Compound; Symmetry; Functional; Result; measured
TaRuRh2; No. 123; r²SCAN; "plasma frequency 6.15 eV; Fermi velocity vF (rms) 5.23 ×10⁵ m/s; ρ0λ product 7.52 ×10⁻¹⁶ Ω m²; lowest Drude plasma frequency 5.82 eV; ħω_p (max) 6.77 eV; resistivity scaling figure of merit ρλ for the best axis 6.56 ×10⁻¹⁶ Ω m²"; -
La2Co5Ni5; No. 47; r²SCAN; "plasma frequency 3.54 eV; Fermi velocity vF (rms) 3.10 ×10⁵ m/s; ρ0λ product 15.0 ×10⁻¹⁶ Ω m²; lowest Drude plasma frequency 3.13 eV; ħω_p (max) 4.04 eV; resistivity scaling figure of merit ρλ for the best axis 12.3 ×10⁻¹⁶ Ω m²"; -
Pd2Cu2P; No. 37; r²SCAN; "plasma frequency 3.28 eV; Fermi velocity vF (rms) 3.93 ×10⁵ m/s; ρ0λ product 19.2 ×10⁻¹⁶ Ω m²; lowest Drude plasma frequency 2.25 eV; ħω_p (max) 3.72 eV; resistivity scaling figure of merit ρλ for the best axis 14.9 ×10⁻¹⁶ Ω m²"; -
La5RhSe4; No. 139; r2SCAN+rVV10; "plasma frequency 3.01 eV; Fermi velocity vF (rms) 3.90 ×10⁵ m/s; ρ0λ product 24.3 ×10⁻¹⁶ Ω m²; lowest Drude plasma frequency 2.01 eV; ħω_p (max) 3.40 eV; resistivity scaling figure of merit ρλ for the best axis 20.2 ×10⁻¹⁶ Ω m²"; -
Ba2PdGa3Ge4; No. 115; r²SCAN; "plasma frequency 3.89 eV; Fermi velocity vF (rms) 6.49 ×10⁵ m/s; ρ0λ product 26.1 ×10⁻¹⁶ Ω m²; lowest Drude plasma frequency 1.21 eV; ħω_p (max) 4.68 eV; resistivity scaling figure of merit ρλ for the best axis 18.8 ×10⁻¹⁶ Ω m²"; -
Sr5Pd4; No. 12; r²SCAN; "plasma frequency 2.64 eV; Fermi velocity vF (rms) 4.99 ×10⁵ m/s; ρ0λ product 38.6 ×10⁻¹⁶ Ω m²; lowest Drude plasma frequency 2.14 eV; ħω_p (max) 3.24 eV; resistivity scaling figure of merit ρλ for the best axis 27.9 ×10⁻¹⁶ Ω m²"; -
ScZrAg; No. 12; r²SCAN; "plasma frequency 2.62 eV; Fermi velocity vF (rms) 2.99 ×10⁵ m/s; ρ0λ product 22.8 ×10⁻¹⁶ Ω m²; lowest Drude plasma frequency 2.53 eV; ħω_p (max) 2.75 eV; resistivity scaling figure of merit ρλ for the best axis 21.1 ×10⁻¹⁶ Ω m²"; -
Mg4Rh2CuAu; No. 166; r²SCAN; "plasma frequency 5.81 eV; Fermi velocity vF (rms) 6.96 ×10⁵ m/s; ρ0λ product 10.8 ×10⁻¹⁶ Ω m²; lowest Drude plasma frequency 5.62 eV; ħω_p (max) 5.91 eV; resistivity scaling figure of merit ρλ for the best axis 10.7 ×10⁻¹⁶ Ω m²"; -
Rh6In5Ga; No. 65; r²SCAN; "plasma frequency 4.47 eV; Fermi velocity vF (rms) 4.49 ×10⁵ m/s; ρ0λ product 15.1 ×10⁻¹⁶ Ω m²; lowest Drude plasma frequency 4.36 eV; ħω_p (max) 4.59 eV; resistivity scaling figure of merit ρλ for the best axis 13.5 ×10⁻¹⁶ Ω m²"; -
Ti8CuAg3; No. 123; r²SCAN; "plasma frequency 3.01 eV; Fermi velocity vF (rms) 3.31 ×10⁵ m/s; ρ0λ product 19.8 ×10⁻¹⁶ Ω m²; lowest Drude plasma frequency 2.33 eV; ħω_p (max) 3.29 eV; resistivity scaling figure of merit ρλ for the best axis 16.6 ×10⁻¹⁶ Ω m²"; -
NaCl-type cerium monosulfide; -; r²SCAN; "plasma frequency 3.75 eV; Fermi velocity vF (rms) 4.02 ×10⁵ m/s; ρ0λ product 15.0 ×10⁻¹⁶ Ω m²"; plasma energy 4.83 eV (single crystal, unscreened, from low-energy Drude fit, reflectivity)
CaLa3As4; Pm-3m; r2SCAN+rVV10; "plasma frequency 2.83 eV; Fermi velocity vF (rms) 3.66 ×10⁵ m/s; ρ0λ product 23.1 ×10⁻¹⁶ Ω m²"; -
Ti4SnGeN2; No. 187; r²SCAN; "plasma frequency 4.80 eV; Fermi velocity vF (rms) 4.37 ×10⁵ m/s; ρ0λ product 10.8 ×10⁻¹⁶ Ω m²; lowest Drude plasma frequency 2.53 eV; ħω_p (max) 5.60 eV; resistivity scaling figure of merit ρλ for the best axis 8.20 ×10⁻¹⁶ Ω m²"; -
Zr3CTe3; P21/m; r²SCAN; "plasma frequency 2.04 eV; Fermi velocity vF (rms) 3.80 ×10⁵ m/s; ρ0λ product 49.2 ×10⁻¹⁶ Ω m²; lowest Drude plasma frequency 0.57 eV; ħω_p (max) 3.32 eV; resistivity scaling figure of merit ρλ for the best axis 19.7 ×10⁻¹⁶ Ω m²"; -
Ca2Pd3As5; No. 72; r²SCAN; "plasma frequency 2.74 eV; Fermi velocity vF (rms) 3.70 ×10⁵ m/s; ρ0λ product 26.4 ×10⁻¹⁶ Ω m²; lowest Drude plasma frequency 1.98 eV; ħω_p (max) 3.40 eV; resistivity scaling figure of merit ρλ for the best axis 18.2 ×10⁻¹⁶ Ω m²"; -
Fe5ZnGa2; No. 139; r²SCAN; "plasma frequency 4.70 eV; Fermi velocity vF (rms) 4.90 ×10⁵ m/s; ρ0λ product 12.9 ×10⁻¹⁶ Ω m²; lowest Drude plasma frequency 4.69 eV; ħω_p (max) 4.70 eV; resistivity scaling figure of merit ρλ for the best axis 12.1 ×10⁻¹⁶ Ω m²"; -